Simulation summary

orthorhombic Cu$_2$CdO$_3$ (Pmmn) by r2SCAN shifted to the HSE06 gap → calculated absorption onset energy minus bandgap 0.46 eV, energy at which direct absorption first reaches 10 per micrometre 3.10 eV, optical absorption coefficient for vertical transitions at a wavelength of 589 nm 0.00 per μm, ideal solar conversion efficiency of a 0.5 micron thick PV cell without phonon-assisted absorption 4.0 %
triclinic HgTiCl$_3$ (P$\bar{1}$) by r2SCAN+U+rVV10 shifted to the HSE06 gap → calculated absorption onset energy minus bandgap 0.91 eV, energy at which direct absorption first reaches 10 per micrometre 4.01 eV, optical absorption coefficient for vertical transitions at a wavelength of 589 nm 4.1 per μm, ideal solar conversion efficiency of a 0.5 micron thick PV cell without phonon-assisted absorption 9.3 %
Ba5RhBr5 (C2/m) by r2SCAN+rVV10 shifted to the HSE06 gap → calculated absorption onset energy minus bandgap 0.22 eV, energy at which direct absorption first reaches 10 per micrometre 0.79 eV, optical absorption coefficient for vertical transitions at a wavelength of 589 nm 12 per μm, ideal solar conversion efficiency of a 0.5 micron thick PV cell without phonon-assisted absorption 11.4 %
Sr2TiMoO6 (C2/m) by r2SCAN+U shifted to the HSE06 gap → calculated absorption onset energy minus bandgap 0.52 eV, energy at which direct absorption first reaches 10 per micrometre 2.53 eV, optical absorption coefficient for vertical transitions at a wavelength of 589 nm 1.3 per μm, ideal solar conversion efficiency of a 0.5 micron thick PV cell without phonon-assisted absorption 9.1 %
monoclinic Fr$_3$NpF$_6$ (C2/m) by r2SCAN shifted to the HSE06 gap → calculated absorption onset energy minus bandgap 2.39 eV, energy at which direct absorption first reaches 10 per micrometre 8.56 eV, optical absorption coefficient for vertical transitions at a wavelength of 589 nm 0.14 per μm, ideal solar conversion efficiency of a 0.5 micron thick PV cell without phonon-assisted absorption 3.4 %
RbK2Au3Sb2 (R-3m) by r2SCAN shifted to the HSE06 gap + SOC → calculated absorption onset energy minus bandgap 0.12 eV, energy at which direct absorption first reaches 10 per micrometre 1.88 eV, optical absorption coefficient for vertical transitions at a wavelength of 589 nm 19 per μm, ideal solar conversion efficiency of a 0.5 micron thick PV cell without phonon-assisted absorption 28.9 %
AcTeF (P-6m2) by r2SCAN+rVV10 shifted to the HSE06 gap → calculated absorption onset energy minus bandgap 0.11 eV, energy at which direct absorption first reaches 10 per micrometre 3.18 eV, optical absorption coefficient for vertical transitions at a wavelength of 589 nm 1.7 per μm, ideal solar conversion efficiency of a 0.5 micron thick PV cell without phonon-assisted absorption 23.0 %
triclinic Rb$_2$AgNp$_3$S$_8$ (P1) by r2SCAN+rVV10 shifted to the HSE06 gap → calculated absorption onset energy minus bandgap 0.07 eV, energy at which direct absorption first reaches 10 per micrometre 1.15 eV, optical absorption coefficient for vertical transitions at a wavelength of 589 nm 11 per μm, ideal solar conversion efficiency of a 0.5 micron thick PV cell without phonon-assisted absorption 25.5 %
K3 Re1 S4 (No. 36) by r2SCAN+rVV10 shifted to the HSE06 gap → calculated absorption onset energy minus bandgap 0.12 eV, energy at which direct absorption first reaches 10 per micrometre 1.91 eV, optical absorption coefficient for vertical transitions at a wavelength of 589 nm 18 per μm, ideal solar conversion efficiency of a 0.5 micron thick PV cell without phonon-assisted absorption 21.7 %
orthorhombic RbAu$_2$PS$_4$ (I222) by r2SCAN+rVV10 shifted to the HSE06 gap → calculated absorption onset energy minus bandgap 0.56 eV, energy at which direct absorption first reaches 10 per micrometre 3.65 eV, optical absorption coefficient for vertical transitions at a wavelength of 589 nm 0.00 per μm, ideal solar conversion efficiency of a 0.5 micron thick PV cell without phonon-assisted absorption 7.9 %
monoclinic vanadium(IV) oxide (VO$_2$) (C2/m) by r2SCAN+U shifted to the HSE06 gap → calculated absorption onset energy minus bandgap 0.70 eV, energy at which direct absorption first reaches 10 per micrometre 2.82 eV, optical absorption coefficient for vertical transitions at a wavelength of 589 nm 0.00 per μm, ideal solar conversion efficiency of a 0.5 micron thick PV cell without phonon-assisted absorption 6.4 %
BaFeCr2O8 (C2/m) by r2SCAN+U shifted to the HSE06 gap → calculated absorption onset energy minus bandgap 0.20 eV, energy at which direct absorption first reaches 10 per micrometre 1.37 eV, optical absorption coefficient for vertical transitions at a wavelength of 589 nm 0.00 per μm, ideal solar conversion efficiency of a 0.5 micron thick PV cell without phonon-assisted absorption 19.6 %
orthorhombic Ca$_2$MnSb$_2$ (Cmc2$_1$) by r2SCAN+rVV10 shifted to the HSE06 gap → calculated absorption onset energy minus bandgap 0.55 eV, energy at which direct absorption first reaches 10 per micrometre 2.04 eV, optical absorption coefficient for vertical transitions at a wavelength of 589 nm 16 per μm, ideal solar conversion efficiency of a 0.5 micron thick PV cell without phonon-assisted absorption 20.1 %
tetragonal Cs$_4$FeSe$_4$ (P4$_2$/nmc) by r2SCAN+rVV10 shifted to the HSE06 gap → calculated absorption onset energy minus bandgap 0.09 eV, optical absorption coefficient for vertical transitions at a wavelength of 589 nm 13 per μm, ideal solar conversion efficiency of a 0.5 micron thick PV cell without phonon-assisted absorption 10.7 %
rhombohedral BaNb(BO$_3$)$_2$ (R$\bar{3}$) by r2SCAN shifted to the HSE06 gap → calculated absorption onset energy minus bandgap 0.20 eV, energy at which direct absorption first reaches 10 per micrometre 2.15 eV, optical absorption coefficient for vertical transitions at a wavelength of 589 nm 2.2 per μm, ideal solar conversion efficiency of a 0.5 micron thick PV cell without phonon-assisted absorption 16.8 %
tetragonal Sr$_{11}$(CN$_2$)$_2$N$_6$ (P4$_2$/mnm) by r2SCAN shifted to the HSE06 gap → calculated absorption onset energy minus bandgap 0.48 eV, energy at which direct absorption first reaches 10 per micrometre 2.81 eV, optical absorption coefficient for vertical transitions at a wavelength of 589 nm 6.0 per μm, ideal solar conversion efficiency of a 0.5 micron thick PV cell without phonon-assisted absorption 19.2 %
rhombohedral Li$_4$Cu$_3$CrO$_8$ (R$\bar{3}$m) by r2SCAN shifted to the HSE06 gap → calculated absorption onset energy minus bandgap 0.01 eV, energy at which direct absorption first reaches 10 per micrometre 1.76 eV, ideal solar conversion efficiency of a 0.5 micron thick PV cell without phonon-assisted absorption 29.9 %
trigonal BaMgBiH (P3m1) by r2SCAN+rVV10 shifted to the HSE06 gap → calculated absorption onset energy minus bandgap 0.28 eV, energy at which direct absorption first reaches 10 per micrometre 2.51 eV, optical absorption coefficient for vertical transitions at a wavelength of 589 nm 0.00 per μm, ideal solar conversion efficiency of a 0.5 micron thick PV cell without phonon-assisted absorption 14.2 %
monoclinic Ba$_3$FeTa$_2$O$_9$ (C2/m) by r2SCAN+U shifted to the HSE06 gap → calculated absorption onset energy minus bandgap 0.47 eV, energy at which direct absorption first reaches 10 per micrometre 5.04 eV, optical absorption coefficient for vertical transitions at a wavelength of 589 nm 0.00 per μm, ideal solar conversion efficiency of a 0.5 micron thick PV cell without phonon-assisted absorption 5.2 %
monoclinic KVOCl$_4$ (C2) by r2SCAN+rVV10 shifted to the HSE06 gap → calculated absorption onset energy minus bandgap 0.02 eV, energy at which direct absorption first reaches 10 per micrometre 2.83 eV, optical absorption coefficient for vertical transitions at a wavelength of 589 nm 0.00 per μm, ideal solar conversion efficiency of a 0.5 micron thick PV cell without phonon-assisted absorption 10.9 %
tetragonal CeThN$_2$Te (I4mm) by r2SCAN shifted to the HSE06 gap + SOC → calculated absorption onset energy minus bandgap 0.15 eV, energy at which direct absorption first reaches 10 per micrometre 1.87 eV, optical absorption coefficient for vertical transitions at a wavelength of 589 nm 17 per μm, ideal solar conversion efficiency of a 0.5 micron thick PV cell without phonon-assisted absorption 28.2 %
orthorhombic Rb$_2$MnVS$_4$ (Fddd) by r2SCAN+rVV10 shifted to the HSE06 gap → calculated absorption onset energy minus bandgap 0.31 eV, energy at which direct absorption first reaches 10 per micrometre 2.14 eV, optical absorption coefficient for vertical transitions at a wavelength of 589 nm 0.00 per μm, ideal solar conversion efficiency of a 0.5 micron thick PV cell without phonon-assisted absorption 15.6 %
ScGaS2 (P63/mmc) by r2SCAN shifted to the HSE06 gap → calculated absorption onset energy minus bandgap 1.64 eV, energy at which direct absorption first reaches 10 per micrometre 2.98 eV, optical absorption coefficient for vertical transitions at a wavelength of 589 nm 0.045 per μm, ideal solar conversion efficiency of a 0.5 micron thick PV cell without phonon-assisted absorption 3.4 %
Ca3Cr2O7 (Cmc21) by r2SCAN+U shifted to the HSE06 gap → calculated absorption onset energy minus bandgap 0.05 eV, energy at which direct absorption first reaches 10 per micrometre 2.72 eV, optical absorption coefficient for vertical transitions at a wavelength of 589 nm 0.00 per μm, ideal solar conversion efficiency of a 0.5 micron thick PV cell without phonon-assisted absorption 11.9 %